Task: estimate the r2SCAN result for Ca1 Mg2 Pd3 (P4/mmm, no. 123).
Answer: distance to the convex hull 42 meV/atom, cohesive energy E$_c$ 3.63 eV atom⁻¹, total DOS at the Fermi energy 0.36 per eV per atom, band value of the electronic specific heat coefficient 5.10 mJ/(mol K²) and density 6.43 g/cm^3

Task: estimate the r2SCAN result for B5 Ir2 Pt1 W2 (Imm2, no. 44).
Answer: distance to the convex hull 17 meV/atom, cohesive energy E$_c$ 7.03 eV atom⁻¹, total DOS at the Fermi energy 0.33 per eV per atom, band value of the electronic specific heat coefficient 7.9 mJ/(mol K²), density 15.44 g/cm^3 and energy of formation including the spin-orbit interaction -0.330 eV atom⁻¹